First-principles data

TiNb2Ge2 (P4/mbm) by r²SCAN → unit cell volume 164.3 Å³, number of formula units Z 2, volume per atom 16.43 Å³
NaBiTe2 (R-3m) by r²SCAN → unit cell volume (hexagonal axes, Z = 3) 395.5 Å³